First-principles data

Compound  Symmetry  Case  Functional  Remark  Result  measured
Ti4PdS8  No. 12  -  r2SCAN  -  hull distance 0.0 meV atom⁻¹; E_coh per atom 4.99 eV atom⁻¹; D(EF) 0.20 per eV per atom; γ_bare 6.0 mJ/(mol K²); ρ 3.83 g cm⁻³  -
IrRh2Hf  No. 123  -  r2SCAN  -  hull distance 1 meV atom⁻¹; E_coh per atom 6.90 eV atom⁻¹; D(EF) 0.73 per eV per atom; γ_bare 6.84 mJ/(mol K²); ρ 15.84 g cm⁻³; energy of formation including the spin-orbit interaction -0.805 eV atom⁻¹  -
Cr3N2  -  thin (0001)-oriented layer, approximately 7 Å thick, with P on the outermost N sites  PBEsol+DMFT  -  Sommerfeld constant 21.515 mJ/(mol K²)  -
Sc2AgGa3  Pmm2  -  r2SCAN  -  hull distance 7 meV atom⁻¹; E_coh per atom 3.79 eV atom⁻¹; D(EF) 0.51 per eV per atom; γ_bare 7.20 mJ/(mol K²); ρ 6.26 g cm⁻³  -
GaZrMg2  No. 123  -  r2SCAN  -  hull distance 72 meV atom⁻¹; E_coh per atom 3.28 eV atom⁻¹; D(EF) 0.42 per eV per atom; γ_bare 3.92 mJ/(mol K²); ρ 4.47 g cm⁻³  -
TiSi2N4  No. 164  -  PET-MAD, harmonic, at constant volume, on a structure that the potential relaxed and DFT didn't  -  constant-volume heat capacity CV at 298 K (MLIP, harmonic approximation) 102.9 J/(mol K)  -
Mg2InGa  P4/mmm  -  r2SCAN  -  hull distance 41 meV atom⁻¹; E_coh per atom 2.28 eV atom⁻¹; D(EF) 0.33 per eV per atom; γ_bare 3.12 mJ/(mol K²); ρ 4.70 g cm⁻³  -
Rh2Ce3  No. 148  -  r2SCAN  -  hull distance 15 meV atom⁻¹; E_coh per atom 5.19 eV atom⁻¹; D(EF) 1.56 per eV per atom; γ_bare 18.35 mJ/(mol K²); ρ 8.42 g cm⁻³  -
stannite-type CdCu2SiTe4  -  -  r²SCAN+rVV10, harmonic, at constant volume  -  constant-volume heat capacity at 298 K (r2SCAN, harmonic approximation) 189.6 J/(mol K)  -
Pd6Zn2B  -  (111) film, about 9 Å thick (on the ordered crystal's own axes), with Rh for the outermost Pd  PBEsol+DMFT  -  Sommerfeld constant 21.726 mJ/(mol K²)  -
Al3CrCa2  No. 194  -  r2SCAN  -  hull distance 15 meV atom⁻¹; E_coh per atom 3.34 eV atom⁻¹; D(EF) 0.42 per eV per atom; γ_bare 6.00 mJ/(mol K²); ρ 2.75 g cm⁻³  -
Cu5Sc6Ge  No. 71  -  r2SCAN  -  hull distance 37 meV atom⁻¹; E_coh per atom 4.33 eV atom⁻¹; D(EF) 0.62 per eV per atom; γ_bare 17.4 mJ/(mol K²); ρ 5.30 g cm⁻³  -
CuAl3As2Se2  P-4m2  -  r2SCAN  -  mean coefficient of linear thermal expansion at room temperature 6.375 ×10⁻⁶ K⁻¹; thermodynamic Grüneisen parameter γth at room temperature 0.843; heat capacity at constant pressure (300 K) 180.48 J/(mol K); 298.15 K entropy 239.04 J/(mol K)  -
FeB-type MnB  Pnma  -  r2SCAN  -  vibrational entropy S_vib at T = 50 K 0.4 J/(mol K); vibrational entropy S_vib at T = 100 K 3.4 J/(mol K); vibrational entropy S_vib at T = 200 K 15.0 J/(mol K); vibrational entropy S_vib at T = 298 K 26.8 J/(mol K); vibrational entropy S_vib at T = 600 K 55.2 J/(mol K); vibrational entropy S_vib at T = 1000 K 79.0 J/(mol K)  standard entropy = 32.4 J/(mol K) (orthorhombic, 298.15 K)
amorphous Fe55B25Co20  -  -  r2SCAN  a learned potential made the glass  vibrational entropy (300 K) 2.87 k_B per atom; ZPE 52.4 meV atom⁻¹  -
B2 GaRu  No. 221  element: Ru  r²SCAN, harmonic  -  r2SCAN first phonon gap ω_top/ω_bottom (no gap = 1) 1; DFT-r2SCAN zero point energy 31.1 meV atom⁻¹; DFT (r2SCAN) vibrational entropy at T = 298 K 65.2 J/(mol K); mean vibration frequency of ruthenium atoms with the r²SCAN meta-GGA 148 cm⁻¹; mean force constant of Ru (r2SCAN) 148 N/m; square root of the one-axis MSD of ruthenium atoms at 0 K calculated with the r²SCAN functional 0.0358 Å  -
Sr2Al7  P-3m1  -  r2SCAN  -  hull distance 74 meV atom⁻¹; E_coh per atom 3.39 eV atom⁻¹; D(EF) 0.42 per eV per atom; γ_bare 9.00 mJ/(mol K²); ρ 3.07 g cm⁻³  -
Al2PdTa  No. 123  -  r2SCAN  -  hull distance 66 meV atom⁻¹; E_coh per atom 5.41 eV atom⁻¹; D(EF) 0.37 per eV per atom; γ_bare 3.44 mJ/(mol K²); ρ 9.24 g cm⁻³; energy of formation including the spin-orbit interaction -0.596 eV atom⁻¹  -
GaCo2YC  No. 63  -  r2SCAN  -  hull distance 39 meV atom⁻¹; E_coh per atom 5.15 eV atom⁻¹; D(EF) 0.53 per eV per atom; γ_bare 6.30 mJ/(mol K²); ρ 7.01 g cm⁻³  -
Gd3Li4Si4  No. 71  -  r2SCAN  -  hull distance 6 meV atom⁻¹; E_coh per atom 3.94 eV atom⁻¹; D(EF) 0.20 per eV per atom; γ_bare 5.2 mJ/(mol K²); ρ 4.93 g cm⁻³  -
Hg2AgBS4  No. 121  -  r²SCAN, harmonic  -  r2SCAN first phonon gap ω_top/ω_bottom (no gap = 1) 1.46; DFT-r2SCAN zero point energy 41.4 meV atom⁻¹; DFT (r2SCAN) vibrational entropy at T = 298 K 288.8 J/(mol K)  -
V6GaNi  Pm-3  1 + 1 superlattice  PBEsol+DMFT  -  Sommerfeld constant 58.568 mJ/(mol K²)  -
γ''-NbNi3  I4/mmm  -2% uniaxial strain along [001]  PBEsol+DMFT  -  Sommerfeld constant 4.724 mJ/(mol K²)  -
Mo3Ta2C2N3  No. 156  -  PBEsol+DMFT  -  Sommerfeld constant 5.14 mJ/(mol K²)  -
FeLaGe3  No. 107  (001)-plane biaxial strain: -0.75%  PBEsol+DMFT  -  Sommerfeld constant 6.625 mJ/(mol K²)  -
Ga5CoTi  No. 123  -  r2SCAN  -  hull distance 0.0 meV atom⁻¹; E_coh per atom 3.69 eV atom⁻¹; D(EF) 0.35 per eV per atom; γ_bare 5.81 mJ/(mol K²); ρ 7.24 g cm⁻³  -
Ti2Se3  No. 167  (0001)-plane biaxial strain: -0.5%  PBEsol+DMFT  -  Sommerfeld constant 16.885 mJ/(mol K²)  -
Cu6Sn5 with 4 of 12 Cu atoms replaced by Au and 5 of 10 Sn atoms by Zn  -  -  r2SCAN  -  relative formation volume 1.57 %; formation energy relative to the pure elements -0.0745 eV/atom; energy above competing phases 0.051 eV/atom  -
Ta2Zr  No. 227  -  r2SCAN  -  hull distance 97 meV atom⁻¹; E_coh per atom 7.11 eV atom⁻¹; D(EF) 1.88 per eV per atom; γ_bare 13.29 mJ/(mol K²); ρ 12.39 g cm⁻³; energy of formation including the spin-orbit interaction 0.083 eV atom⁻¹  -
Zn3Gd  No. 63  -  r2SCAN  -  hull distance 0.0 meV atom⁻¹; E_coh per atom 2.48 eV atom⁻¹; D(EF) 0.51 per eV per atom; γ_bare 4.84 mJ/(mol K²); ρ 8.01 g cm⁻³  -
La4SiSe2S  P2/m  -  r²SCAN+rVV10  -  hull distance 10 meV atom⁻¹; E_coh per atom 5.77 eV atom⁻¹; D(EF) 0.41 per eV per atom; γ_bare 7.68 mJ/(mol K²); ρ 5.72 g cm⁻³  -
MoTi2Si6  No. 21  -  PET-OMAD-S (machine-learned potential)  -  lowest zone-center optical phonon frequency (negative if imaginary) 133.9 cm⁻¹; mean coefficient of linear thermal expansion at room temperature 9.327 ×10⁻⁶ K⁻¹; thermodynamic Grüneisen parameter γth at room temperature 1.641; heat capacity at constant pressure (300 K) 196.65 J/(mol K); 298.15 K entropy 190.44 J/(mol K)  -